Calculated properties

formula; symmetry; functional; remark; net moment [μB/atom]
Y₄NiCu₃Si₄; Pmm2, orthorhombic; DFT (r2SCAN); -; 0.00
Al₂O₂(C₄O₄); C2/m, monoclinic; r2SCAN+rVV10; -; 0.00
AlF₃ (aluminium trifluoride); Cmmm, orthorhombic; hybrid DFT (HSE06); -; 0.00
PbFCl-type barium fluoride iodide; -; r2SCAN+rVV10; -; 0.00
KRhSe₂; R3̄m, rhombohedral; DFT-PBE; -; 0.00
SrSi₂ (strontium disilicide); P6/mmm, hexagonal; DFT (r2SCAN); -; 0.00
LaNi₃In₂; P6/mmm, hexagonal; DFT (r2SCAN); -; 0.00
Th2AgAl3; P6/mmm; DFT (r2SCAN); -; 0.00
Li2V3WO8; C2/m; r2SCAN+U; the magnetic order is undecided; 0.36
CaPbMn₂O₆; Pmn2₁, orthorhombic; r2SCAN+U; -; 0.61
Ca2N; P63/mmc; r2SCAN+rVV10; -; 0.00
Li₄Fe₆O₁₁; C2, monoclinic; hybrid DFT (HSE06); -; 0.00
CaYMn₂O₆; P2₁/m, monoclinic; DFT (r2SCAN); -; 0.70
Ba2CdO2Br2; C2/m; r2SCAN+rVV10; -; 0.00
RbInBr3; R-3; r2SCAN+rVV10; -; 0.00
ZnAl; P6₃/mmc, hexagonal; DFT-PBEsol; -; 0.00